Calculated properties

formula, symmetry, functional, result
monoclinic In9B (indium boride), "P21/m, #11", r2SCAN, unit-cell volume 984.4 Å³; number of formula units Z 4; volume per atom 24.61 Å³
tetragonal intermetallic CaLa2Pt3, "P4/mmm, #123", r2SCAN, unit-cell volume (Z = 1) 140.2 Å³
tetragonal Cu2HgTiS4 (copper mercury titanium sulfide), "I-42m, #121", r2SCAN+rVV10, unit-cell volume (16 atoms) 319.3 Å³
monoclinic Ir8Ge7B, "Pm, #6", r2SCAN, unit-cell volume (16 atoms) 243.8 Å³; volume per atom 15.24 Å³
orthorhombic In3NAs2, "Imm2, #44", SevenNet-0 (machine-learned potential), unit-cell volume (Z = 2) 295.9 Å³
LiMg8Mn2ScV3O15, Cm, r2SCAN+U, unit-cell volume 585.0 Å³; number of atoms in the cell 60
tetragonal LuAsS, "I4/mmm, #139", r2SCAN, unit-cell volume 236.0 Å³; number of atoms in the cell 12
Nb, Im-3m, r2SCAN, unit-cell volume 35.99 Å³; number of atoms in the cell 2; volume per atom 18.00 Å³